Formula & Symmetry & Functional & Volume [Å³ per atom] \\
\hline
SnPt$_2$Mg$_2$ & Immm & r²SCAN & 18.7 \\
Sn$_4$Se$_9$ & C2/m & r2SCAN+rVV10 & 26.9 \\